Computed values

When MnIn$_2$F$_5$ (Pbcn, No. 60) is calculated with r2SCAN+U, the N_3d(E$_F$) of Mn in states/(eV·Mn atom) is 0.015, the N_5s(E$_F$) of In in states/(eV·In atom) is 0.55, the N_5p(E$_F$) of In in states/(eV·In atom) is 0.076 and the N_2p(E$_F$) of F in states/(eV·F atom) is 0.053. When La$_3$Ir$_2$Ga$_4$ (C2/m, No. 12) is calculated with r²SCAN, the N_5d(E$_F$) of La in states/(eV·La atom) is 0.56, the N_4f(E$_F$) of La in states/(eV·La atom) is 0.10, the N_5d(E$_F$) of Ir in states/(eV·Ir atom) is 0.50, the N_4s(E$_F$) of Ga in states/(eV·Ga atom) is 0.046 and the N_4p(E$_F$) of Ga in states/(eV·Ga atom) is 0.51. When CuGaSn (R$\bar{3}$m, No. 166) is calculated with r²SCAN, the N_3d(E$_F$) of Cu in states/(eV·Cu atom) is 0.10, the N_4s(E$_F$) of Ga in states/(eV·Ga atom) is 0.10, the N_4p(E$_F$) of Ga in states/(eV·Ga atom) is 0.27, the N_5s(E$_F$) of Sn in states/(eV·Sn atom) is 0.095 and the N_5p(E$_F$) of Sn in states/(eV·Sn atom) is 0.35. When La$_2$Pt$_3$SnSi$_4$ (P$\bar{4}$m2, No. 115) is calculated with r²SCAN, the N_5d(E$_F$) of La in states/(eV·La atom) is 0.31, the N_4f(E$_F$) of La in states/(eV·La atom) is 0.070, the N_5d(E$_F$) of Pt in states/(eV·Pt atom) is 0.13, the N_5s(E$_F$) of Sn in states/(eV·Sn atom) is 0.078, the N_5p(E$_F$) of Sn in states/(eV·Sn atom) is 0.13 and the N_3p(E$_F$) of Si in states/(eV·Si atom) is 0.19.